At the r²SCAN + SOC level, Lu₃BiO₃ (space group C2/m) (remark: The undoped crystal's own electrons and holes change the coefficient by 10 μV/K or more up to 10¹⁸ per cm³ at 300 K, up to 10¹⁹ at 600 K and up to 10²⁰ at 900 K, and the second set's often at heavier doping and lower temperature too. Those values hang on the gap, and on giving electrons and holes the same relaxation time. r2SCAN usually makes a gap too narrow. HSE06 gives these bands a gap of 0.48 eV) shows a undoped conductivity over relaxation time (300 K) of 0.077 ×10¹⁸ per Ω m s, a undoped conductivity over relaxation time (600 K) of 2.2 ×10¹⁸ per Ω m s and a undoped conductivity over relaxation time (900 K) of 7.6 ×10¹⁸ per Ω m s.
According to r²SCAN + SOC, RbAu₃Se₂ (space group P3̄m1) has a undoped conductivity over relaxation time (900 K) of 0.0014 ×10¹⁸ per Ω m s.
According to r²SCAN + SOC, Y3Pd2Si3 (space group Cmcm) (remark: The undoped crystal's own electrons and holes change the coefficient by 10 μV/K or more up to 10²¹ per cm³ at 300 K, up to 10²¹ at 600 K and up to 10²¹ at 900 K, and the second set's often at heavier doping and lower temperature too. Those values hang on the overlap, and on giving electrons and holes the same relaxation time. HSE06 gives these bands no gap) has a undoped conductivity over relaxation time (c, 300 K) of 42 ×10¹⁸ per Ω m s, a undoped conductivity over relaxation time (c, 600 K) of 42 ×10¹⁸ per Ω m s and a undoped conductivity over relaxation time (c, 900 K) of 44 ×10¹⁸ per Ω m s.
According to HSE06, TmAgSi (space group P6̄2m) has a undoped conductivity over relaxation time (300 K) of 42 ×10¹⁸ per Ω m s, a undoped conductivity over relaxation time (600 K) of 45 ×10¹⁸ per Ω m s and a undoped conductivity over relaxation time (900 K) of 50 ×10¹⁸ per Ω m s.
According to HSE06 + SOC, BaSe₂S (space group P4̄2₁m) has a undoped conductivity over relaxation time (900 K) of 9.2e-05 ×10¹⁸ per Ω m s.
At the HSE06 + SOC level, Cu₂ZnSiTeSe₃ (space group Cm) shows a undoped conductivity over relaxation time (900 K) of 0.0019 ×10¹⁸ per Ω m s.
According to HSE06 + SOC, Pb₆S₅ (space group C2/m) has a undoped conductivity over relaxation time (best conducting, 300 K) of 40 ×10¹⁸ per Ω m s, a undoped conductivity over relaxation time (best conducting, 600 K) of 52 ×10¹⁸ per Ω m s, a undoped conductivity over relaxation time (best conducting, 900 K) of 68 ×10¹⁸ per Ω m s, a undoped conductivity over relaxation time (second, 300 K) of 31 ×10¹⁸ per Ω m s, a undoped conductivity over relaxation time (second, 600 K) of 37 ×10¹⁸ per Ω m s and a undoped conductivity over relaxation time (second, 900 K) of 44 ×10¹⁸ per Ω m s.
According to HSE06, TmCuPb (space group P6₃mc) has a undoped conductivity over relaxation time (300 K) of 120 ×10¹⁸ per Ω m s, a undoped conductivity over relaxation time (600 K) of 120 ×10¹⁸ per Ω m s and a undoped conductivity over relaxation time (900 K) of 120 ×10¹⁸ per Ω m s.
At the r²SCAN + SOC level, CdSiAsP (space group Cc) shows a undoped conductivity over relaxation time (best conducting, 900 K) of 0.00072 ×10¹⁸ per Ω m s, a undoped conductivity over relaxation time (second, 900 K) of 0.00066 ×10¹⁸ per Ω m s and a undoped conductivity over relaxation time (third, 900 K) of 0.00052 ×10¹⁸ per Ω m s.
According to HSE06 + SOC, Bi₃InSn₂Se₈ (space group C2/m) has a undoped conductivity over relaxation time (300 K) of 0.35 ×10¹⁸ per Ω m s, a undoped conductivity over relaxation time (600 K) of 2.1 ×10¹⁸ per Ω m s and a undoped conductivity over relaxation time (900 K) of 4.5 ×10¹⁸ per Ω m s.
At the r²SCAN + SOC level, Ca₅As₃F (space group I4/mcm) shows a undoped conductivity over relaxation time (a, 600 K) of 2.9e-05 ×10¹⁸ per Ω m s, a undoped conductivity over relaxation time (a, 900 K) of 0.0037 ×10¹⁸ per Ω m s, a undoped conductivity over relaxation time (c, 600 K) of 1.2e-05 ×10¹⁸ per Ω m s and a undoped conductivity over relaxation time (c, 900 K) of 0.0014 ×10¹⁸ per Ω m s.
According to HSE06 + SOC, TiAsTe (space group Immm) has a undoped conductivity over relaxation time (c, 300 K) of 31 ×10¹⁸ per Ω m s, a undoped conductivity over relaxation time (c, 600 K) of 33 ×10¹⁸ per Ω m s and a undoped conductivity over relaxation time (c, 900 K) of 36 ×10¹⁸ per Ω m s.
At the HSE06 + SOC level, In₇AlP₈ (space group F4̄3m) shows a undoped conductivity over relaxation time (900 K) of 0.00013 ×10¹⁸ per Ω m s.
At the r²SCAN + SOC level, Sc₂TeS₂ (space group Immm) (remark: The undoped crystal's own electrons and holes change the coefficient by 10 μV/K or more up to 10¹⁸ per cm³ at 900 K, and the second set's often at heavier doping and lower temperature too. Those values hang on the gap, and on giving electrons and holes the same relaxation time. r2SCAN usually makes a gap too narrow. HSE06 gives these bands a gap of 1.43 eV) shows a undoped conductivity over relaxation time (a, 600 K) of 0.00063 ×10¹⁸ per Ω m s, a undoped conductivity over relaxation time (a, 900 K) of 0.027 ×10¹⁸ per Ω m s, a undoped conductivity over relaxation time (b, 600 K) of 0.00022 ×10¹⁸ per Ω m s, a undoped conductivity over relaxation time (b, 900 K) of 0.010 ×10¹⁸ per Ω m s, a undoped conductivity over relaxation time (c, 600 K) of 0.00034 ×10¹⁸ per Ω m s and a undoped conductivity over relaxation time (c, 900 K) of 0.015 ×10¹⁸ per Ω m s.
According to r²SCAN + SOC, Ba2Cu3P4 (space group Ibam) (remark: The undoped crystal's own electrons and holes change the coefficient by 10 μV/K or more up to 10²¹ per cm³ at 300 K, up to 10²¹ at 600 K and up to 10²¹ at 900 K, and the second set's often at heavier doping and lower temperature too. Those values, of which some even have their sign reversed, hang on the overlap, and on giving electrons and holes the same relaxation time. r2SCAN can close a real gap. HSE06 gives these bands no gap) has a undoped conductivity over relaxation time (a, 300 K) of 230 ×10¹⁸ per Ω m s, a undoped conductivity over relaxation time (a, 600 K) of 220 ×10¹⁸ per Ω m s, a undoped conductivity over relaxation time (a, 900 K) of 200 ×10¹⁸ per Ω m s, a undoped conductivity over relaxation time (b, 300 K) of 110 ×10¹⁸ per Ω m s, a undoped conductivity over relaxation time (b, 600 K) of 100 ×10¹⁸ per Ω m s and a undoped conductivity over relaxation time (b, 900 K) of 100 ×10¹⁸ per Ω m s.
At the r²SCAN + SOC level, Ag₂Sc₂ZrS₆ (space group P3̄1m) (remark: The undoped crystal's own electrons and holes change the coefficient by 10 μV/K or more up to 10¹⁸ per cm³ at 900 K, and the second set's often at heavier doping and lower temperature too. Those values hang on the gap, and on giving electrons and holes the same relaxation time. r2SCAN usually makes a gap too narrow. HSE06 gives these bands a gap of 1.69 eV) shows a undoped conductivity over relaxation time (600 K) of 0.00032 ×10¹⁸ per Ω m s and a undoped conductivity over relaxation time (900 K) of 0.021 ×10¹⁸ per Ω m s.
According to HSE06 + SOC, Zr3Pd4Bi4 (space group I-42m) has a undoped conductivity over relaxation time (300 K) of 5.4e-05 ×10¹⁸ per Ω m s, a undoped conductivity over relaxation time (600 K) of 0.029 ×10¹⁸ per Ω m s and a undoped conductivity over relaxation time (900 K) of 0.32 ×10¹⁸ per Ω m s.
According to HSE06 + SOC, SrAu₂SnSe₄ (space group I222) has a undoped conductivity over relaxation time (600 K) of 1.4e-05 ×10¹⁸ per Ω m s and a undoped conductivity over relaxation time (900 K) of 0.0017 ×10¹⁸ per Ω m s.
According to r²SCAN + SOC, CaAu₂GeSe₄ (space group I222) (remark: The undoped crystal's own electrons and holes change the coefficient by 10 μV/K or more up to 10¹⁸ per cm³ at 900 K, and the second set's often at heavier doping and lower temperature too. Those values hang on the gap, and on giving electrons and holes the same relaxation time. r2SCAN usually makes a gap too narrow. HSE06 gives these bands a gap of 1.52 eV) has a undoped conductivity over relaxation time (600 K) of 9.7e-05 ×10¹⁸ per Ω m s and a undoped conductivity over relaxation time (900 K) of 0.0062 ×10¹⁸ per Ω m s.
According to r²SCAN + SOC, Ba3P4 (space group Fdd2) (remark: The undoped crystal's own electrons and holes change the coefficient by 10 μV/K or more up to 10¹⁸ per cm³ at 600 K and up to 10¹⁹ at 900 K, and the second set's often at heavier doping and lower temperature too. Those values, of which some even have their sign reversed, hang on the gap, and on giving electrons and holes the same relaxation time. r2SCAN usually makes a gap too narrow. HSE06 gives these bands a gap of 1.09 eV) has a undoped conductivity over relaxation time (c, 300 K) of 2.5e-06 ×10¹⁸ per Ω m s, a undoped conductivity over relaxation time (c, 600 K) of 0.0056 ×10¹⁸ per Ω m s and a undoped conductivity over relaxation time (c, 900 K) of 0.11 ×10¹⁸ per Ω m s.
According to r²SCAN + SOC, LiSr₂Ge₃ (space group Fmmm) (remark: The undoped crystal's own electrons and holes change the coefficient by 10 μV/K or more up to 10²⁰ per cm³ at 300 K, up to 10²¹ at 600 K and up to 10²¹ at 900 K, and the second set's often at heavier doping and lower temperature too. Those values, of which some even have their sign reversed, hang on the overlap, and on giving electrons and holes the same relaxation time. r2SCAN can close a real gap. HSE06 gives these bands no gap) has a undoped conductivity over relaxation time (300 K) of 36 ×10¹⁸ per Ω m s, a undoped conductivity over relaxation time (600 K) of 38 ×10¹⁸ per Ω m s and a undoped conductivity over relaxation time (900 K) of 41 ×10¹⁸ per Ω m s.
At the r²SCAN + SOC level, YAgSeS (space group P2₁) shows a undoped conductivity over relaxation time (best conducting, 900 K) of 0.00071 ×10¹⁸ per Ω m s, a undoped conductivity over relaxation time (second, 900 K) of 0.00055 ×10¹⁸ per Ω m s and a undoped conductivity over relaxation time (third, 900 K) of 0.00046 ×10¹⁸ per Ω m s.
According to HSE06 + SOC, Ag2As3 (space group C2/m) has a undoped conductivity over relaxation time (600 K) of 0.010 ×10¹⁸ per Ω m s and a undoped conductivity over relaxation time (900 K) of 0.21 ×10¹⁸ per Ω m s.
According to r²SCAN + SOC, digallium pentatelluride (Ga₂Te₅) (space group Cmc2₁) (remark: The undoped crystal's own electrons and holes change the coefficient by 10 μV/K or more up to 10¹⁹ per cm³ at 900 K, and the second set's often at heavier doping and lower temperature too. Those values hang on the gap, and on giving electrons and holes the same relaxation time. r2SCAN usually makes a gap too narrow) has a undoped conductivity over relaxation time (a, 600 K) of 0.0055 ×10¹⁸ per Ω m s, a undoped conductivity over relaxation time (a, 900 K) of 0.16 ×10¹⁸ per Ω m s, a undoped conductivity over relaxation time (b, 600 K) of 0.00072 ×10¹⁸ per Ω m s, a undoped conductivity over relaxation time (b, 900 K) of 0.020 ×10¹⁸ per Ω m s, a undoped conductivity over relaxation time (c, 600 K) of 0.0015 ×10¹⁸ per Ω m s and a undoped conductivity over relaxation time (c, 900 K) of 0.044 ×10¹⁸ per Ω m s.
According to HSE06 + SOC, CaGa2P2 (space group P63/mmc) has a undoped conductivity over relaxation time (a, 600 K) of 0.0041 ×10¹⁸ per Ω m s, a undoped conductivity over relaxation time (a, 900 K) of 0.086 ×10¹⁸ per Ω m s, a undoped conductivity over relaxation time (c, 600 K) of 0.0065 ×10¹⁸ per Ω m s and a undoped conductivity over relaxation time (c, 900 K) of 0.13 ×10¹⁸ per Ω m s.
According to r²SCAN + SOC, antiperovskite Ho₃AlC (remark: The undoped crystal's own electrons and holes change the coefficient by 10 μV/K or more up to 10²⁰ per cm³ at 300 K, up to 10²¹ at 600 K and up to 10²¹ at 900 K, and the second set's often at heavier doping and lower temperature too. Those values, of which some even have their sign reversed, hang on the overlap, and on giving electrons and holes the same relaxation time. r2SCAN can close a real gap. In the DFT code and without spin-orbit coupling, HSE06 gives these bands no gap) has a undoped conductivity over relaxation time (300 K) of 13 ×10¹⁸ per Ω m s, a undoped conductivity over relaxation time (600 K) of 18 ×10¹⁸ per Ω m s and a undoped conductivity over relaxation time (900 K) of 24 ×10¹⁸ per Ω m s.
At the HSE06 + SOC level, CuSiAsS (space group R3m) shows a undoped conductivity over relaxation time (600 K) of 0.00077 ×10¹⁸ per Ω m s and a undoped conductivity over relaxation time (900 K) of 0.035 ×10¹⁸ per Ω m s.
At the r²SCAN + SOC level, RhAsO₄ (space group I4₁md) (remark: The undoped crystal's own electrons and holes change the coefficient by 10 μV/K or more up to 10¹⁹ per cm³ at 300 K, up to 10²⁰ at 600 K and up to 10²¹ at 900 K, and the second set's often at heavier doping and lower temperature too. Those values, of which some even have their sign reversed, hang on the gap, and on giving electrons and holes the same relaxation time. r2SCAN usually makes a gap too narrow. HSE06 gives these bands a gap of 1.50 eV) shows a undoped conductivity over relaxation time (a, 300 K) of 0.028 ×10¹⁸ per Ω m s, a undoped conductivity over relaxation time (a, 600 K) of 0.99 ×10¹⁸ per Ω m s, a undoped conductivity over relaxation time (a, 900 K) of 3.9 ×10¹⁸ per Ω m s, a undoped conductivity over relaxation time (c, 300 K) of 0.010 ×10¹⁸ per Ω m s, a undoped conductivity over relaxation time (c, 600 K) of 0.37 ×10¹⁸ per Ω m s and a undoped conductivity over relaxation time (c, 900 K) of 1.5 ×10¹⁸ per Ω m s.
According to r²SCAN + SOC, MgHg₂Cd₂Se₅ (space group I4̄m2) (remark: The undoped crystal's own electrons and holes change the coefficient by 10 μV/K or more up to 10¹⁸ per cm³ at 600 K and up to 10¹⁹ at 900 K, and the second set's often at heavier doping and lower temperature too. Those values, of which some even have their sign reversed, hang on the gap, and on giving electrons and holes the same relaxation time. r2SCAN usually makes a gap too narrow. HSE06 gives these bands a gap of 0.87 eV) has a undoped conductivity over relaxation time (a, 300 K) of 0.00021 ×10¹⁸ per Ω m s, a undoped conductivity over relaxation time (a, 600 K) of 0.050 ×10¹⁸ per Ω m s, a undoped conductivity over relaxation time (a, 900 K) of 0.37 ×10¹⁸ per Ω m s, a undoped conductivity over relaxation time (c, 300 K) of 0.00016 ×10¹⁸ per Ω m s, a undoped conductivity over relaxation time (c, 600 K) of 0.038 ×10¹⁸ per Ω m s and a undoped conductivity over relaxation time (c, 900 K) of 0.27 ×10¹⁸ per Ω m s.
At the r²SCAN + SOC level, Ba₂ZnSb₂ (space group Ibam) (remark: The undoped crystal's own electrons and holes change the coefficient by 10 μV/K or more up to 10¹⁹ per cm³ at 600 K and up to 10¹⁹ at 900 K, and the second set's often at heavier doping and lower temperature too. Those values hang on the gap, and on giving electrons and holes the same relaxation time. r2SCAN usually makes a gap too narrow. HSE06 gives these bands a gap of 0.58 eV) shows a undoped conductivity over relaxation time (c, 300 K) of 0.00061 ×10¹⁸ per Ω m s, a undoped conductivity over relaxation time (c, 600 K) of 0.10 ×10¹⁸ per Ω m s and a undoped conductivity over relaxation time (c, 900 K) of 0.81 ×10¹⁸ per Ω m s.
According to r²SCAN + SOC, bismuth(III) sulfide (Bi₂S₃) (space group R3̄c) (remark: The undoped crystal's own electrons and holes change the coefficient by 10 μV/K or more up to 10¹⁸ per cm³ at 600 K and up to 10¹⁹ at 900 K, and the second set's often at heavier doping and lower temperature too. Those values hang on the gap, and on giving electrons and holes the same relaxation time. r2SCAN usually makes a gap too narrow. HSE06 gives these bands a gap of 0.86 eV) has a undoped conductivity over relaxation time (600 K) of 0.017 ×10¹⁸ per Ω m s and a undoped conductivity over relaxation time (900 K) of 0.24 ×10¹⁸ per Ω m s.
According to r²SCAN + SOC, Y6PdBr10 (space group P-1) (remark: The undoped crystal's own electrons and holes change the coefficient by 10 μV/K or more up to 10¹⁹ per cm³ at 600 K and up to 10²⁰ at 900 K, and the second set's often at heavier doping and lower temperature too. Those values, of which some even have their sign reversed, hang on the gap, and on giving electrons and holes the same relaxation time. r2SCAN usually makes a gap too narrow. HSE06 gives these bands a gap of 0.72 eV) has a undoped conductivity over relaxation time (best conducting, 300 K) of 0.00048 ×10¹⁸ per Ω m s, a undoped conductivity over relaxation time (best conducting, 600 K) of 0.12 ×10¹⁸ per Ω m s, a undoped conductivity over relaxation time (best conducting, 900 K) of 0.89 ×10¹⁸ per Ω m s, a undoped conductivity over relaxation time (second, 300 K) of 0.00039 ×10¹⁸ per Ω m s, a undoped conductivity over relaxation time (second, 600 K) of 0.10 ×10¹⁸ per Ω m s and a undoped conductivity over relaxation time (second, 900 K) of 0.81 ×10¹⁸ per Ω m s.